First-principles data

triclinic Mn₃Fe₄V₆O₂₄ in P1̄, No. 2
functional: r2SCAN+U shifted to the HSE06 gap
calculated absorption onset energy minus bandgap: 0.13 eV
optical absorption edge at 10 μm⁻¹ (direct transitions only): 3.48 eV
α_dir(589 nm): 0.00 per μm
maximum theoretical PV efficiency for a 0.5-micrometer-thick absorber (direct absorption only): 13.5 %

monoclinic In₅S₅Cl in P2₁/m, No. 11
functional: r2SCAN shifted to the HSE06 gap
calculated absorption onset energy minus bandgap: 0.14 eV
optical absorption edge at 10 μm⁻¹ (direct transitions only): 3.02 eV
α_dir(589 nm): 0.99 per μm
maximum theoretical PV efficiency for a 0.5-micrometer-thick absorber (direct absorption only): 16.7 %

MgTiMo(PO4)3 in R3c
functional: r2SCAN+U shifted to the HSE06 gap
calculated absorption onset energy minus bandgap: 0.05 eV
optical absorption edge at 10 μm⁻¹ (direct transitions only): 2.10 eV
maximum theoretical PV efficiency for a 0.5-micrometer-thick absorber (direct absorption only): 21.4 %

monoclinic Rb₂CeUN₄ in P2/m, No. 10
functional: r2SCAN shifted to the HSE06 gap
calculated absorption onset energy minus bandgap: 0.59 eV
optical absorption edge at 10 μm⁻¹ (direct transitions only): 3.31 eV
α_dir(589 nm): 0.00 per μm
maximum theoretical PV efficiency for a 0.5-micrometer-thick absorber (direct absorption only): 3.1 %